First-principles data

Pd3Cu4Ag (I4/mmm)
functional: DFT (r2SCAN)
field gradient Vzz (Cu): -0.56 ×10²¹ V/m²
field gradient's asymmetry (Cu): 0.65
quadrupole coupling size (Cu): 2.97 MHz
highest NQR line (Cu): 1.58 MHz
field gradient Vzz (Ag): -0.05 ×10²¹ V/m²
field gradient's asymmetry (Ag): 0.00

Fm-3m TiC(100) on P4/mmm SrNb4O6(001)
functional: r²SCAN+rVV10
work of separation: 2.50 J/m²
shortest distance across: 2.19 Å
contact potential: 1.57 eV

La₄CoRu (P2₁/c)
functional: DFT (r2SCAN)
elastic constant (C44): 15.8 GPa
elastic constant (C55): 14.6 GPa
elastic constant (C66): 16.0 GPa
elastic constant (C15): 6.0 GPa
elastic constant (C25): 2.5 GPa
elastic constant (C35): 0.2 GPa

Pb₃Cr₂(PO₄)₄ (P2₁/c)
functional: r²SCAN+U
mean Bader basin volume (Pb): 23.3 Å³
mean Bader basin volume (Cr): 7.8 Å³
mean Bader basin volume (P): 2.8 Å³
mean Bader basin volume (O): 14.5 Å³

CaPbMo₂O₈ (I4̄)
functional: hybrid DFT (HSE06)
mean electron effective mass: 1.76 m_e

BiGaTe (Cm), Va_Te, 2a (0.78, 0, 0.21)
functional: r²SCAN+rVV10 with HSE06 band edges
zero phonon line (hole capture at charge -1): 0.84 eV
relaxation energy (hole capture at charge -1): 0.16 eV
mean phonon energy (hole capture at charge -1): 15 meV
lower bound on the Huang Rhys factor (hole capture at charge -1): 11.1
classical barrier to nonradiative capture (hole capture at charge -1): 0.71 eV
emission peak if radiative (hole capture at charge -1): 0.68 eV

ZnIn2SeS3 (P1)
functional: DFT (r2SCAN)
refractive indices for light polarised (at θ = 69° from z and φ = 133° from x): 2.424
refractive indices for light polarised (at θ = 49° from z and φ = 22° from x): 2.434
refractive indices for light polarised (at θ = 49° from z and φ = −118° from x): 2.442

Rb2LaScS4 (P2/m)
functional: r²SCAN+rVV10
energy above hull: 43 meV/atom
cohesive energy: 4.87 eV/atom
density: 3.68 g/cm³

LaSi₃N₅ (P2₁2₁2₁), (0 0 1) surface plane, terminated by N over LaSiN
functional: DFT (r2SCAN)
outer atoms move out from slab middle (N): -0.03 Å

CaSnSe3 (R-3), at 300 K
functional: r²SCAN+rVV10
lattice thermal conductivity (a): 2.4 W/(m K)
lattice thermal conductivity (b): 2.4 W/(m K)
lattice thermal conductivity (c): 2.1 W/(m K)

TlPt2S3 (P-3m1)
functional: r²SCAN shifted to the HSE06 gap
calculated onset above band gap: 0.01 eV
onset of direct absorption at 10 per μm: 1.79 eV
direct absorption at 589 nm: 23 per μm
efficiency of an ideal solar cell 0.5 μm thick by direct absorption: 30.1 %

Pd₈SnBi₂ (C2/m)
functional: DFT (r2SCAN)
states at the Fermi level: 0.40 per eV per atom

Ca₂SnTe₃ (Immm)
functional: HSE06+SOC
undoped conductivity over relaxation time (a, 900 K): 0.00022 ×10¹⁸ per Ω m s
undoped conductivity over relaxation time (b, 900 K): 0.010 ×10¹⁸ per Ω m s
undoped conductivity over relaxation time (c, 900 K): 0.00017 ×10¹⁸ per Ω m s

Cd3ZnO4 (P-43m)
functional: DFT (r2SCAN)
electron density of states mass: 0.061 m_e
effective density of conduction states at 300 K: 3.8e+17 per cm³
hole mass: 2.0 m_e
hole density of states mass: 4.6 m_e
effective density of valence states at 300 K: 2.5e+20 per cm³
distance to the next valence band: 0.00 eV

ordered Mg₀.₅Cd₀.₂₅Hg₀.₂₅Te (I4̄), As_Te, substitution level 1/16
functional: hybrid DFT (HSE06)
calculated widest gap near the Fermi level: 1.686 eV
calculated gap between filled and empty levels: 0.000 eV
largest spin moment on one atom: 0.205 μB

RbCuCl4 (P21/c)
functional: hybrid DFT (HSE06)
calculated least direct gap: 1.97 eV
calculated band gap with spin-orbit coupling: 1.90 eV

BH₃Se (Pmc2₁)
functional: hybrid DFT (HSE06)
calculated least direct gap: 5.51 eV
calculated band gap with spin-orbit coupling: 5.47 eV

TlMnCrO6 (C2)
functional: r²SCAN+U
energy above hull: 75 meV/atom
density: 6.81 g/cm³
formation energy with spin-orbit coupling: -1.485 eV/atom

CdIn₂GeSbAs₃ (Cm)
functional: SevenNet-l3i5 (machine-learned potential)
lowest optical phonon at the zone centre (negative if imaginary): 47.01 cm⁻¹

ScGaO₃ (C2/m)
functional: DFT-PBEsol
formation energy: -2.78 eV/atom

Y2C electride (R-3m), at 600 K
functional: r²SCAN+rVV10
median free path (heat carriers): 26 nm
median speed (heat carriers): 3.1 km/s
median lifetime (heat carriers): 8.4 ps

TiSnO4 (Cm), Fe on Sn's site, site 2a at 0.68 0 0.65
functional: r²SCAN with HSE06 band edges
remark: further charges may be stable
transition level above valence band (+1/0): 1.20 eV
transition level below conduction band (+1/0): 2.47 eV
transition level above valence band (0/-1): 1.32 eV
transition level below conduction band (0/-1): 2.35 eV
transition level above valence band (-1/-2): 3.01 eV
transition level below conduction band (-1/-2): 0.66 eV

La4Bi2O (I4/mmm)
functional: r²SCAN+rVV10
formation energy: -1.61 eV/atom

Ta₂Ga (I4/mcm)
functional: DFT (r2SCAN)
interband ε2 (3 eV): 19
interband ε2 (5 eV): 10